Calculated properties

| compound | space group | system | method | lowest optical phonon at the zone centre (negative if imaginary) [cm⁻¹] |
|---|---|---|---|---|
| YSc2InN4 | P4mm, no. 99 | -2.25% biaxial strain in the (001) plane | DFT (r2SCAN) | 111.5 |
| Pd2BC2 | I4/mmm, no. 139 | - | MACE-MPA-0 (machine-learned potential) | -211.4 |
| V2TlS2 | I4/mmm, no. 139 | - | PET-OMAD-S (machine-learned potential) | 41.21 |
| Ir3Pt | P-6m2, no. 187 | - | PET-OMAD-S (machine-learned potential) | 53.96 |